Computed values

Ge solute in Al at 650 K
functional: r2SCAN meta-GGA
grain boundary segregation free energy: -0.370 eV
lowest site segregation energy ΔE_seg: -0.427 eV
solute misfit volume: 1.99 Å3